First-principles data

Ba3GeO [Pm-3m], temperature: 300, bands: hse06, doping: 20 / Boltzmann transport with scattering in proportion to the density of states (r²SCAN's bands fitted to HSE06's, with spin-orbit coupling) / n-type Seebeck coefficient S (n = 10²⁰ cm⁻³, T = 300 K, scattering rate ∝ DOS): -17 uV/K / thermopower at p = 10²⁰ cm⁻³ and T = 300 K with a scattering rate proportional to the density of states: 2 uV/K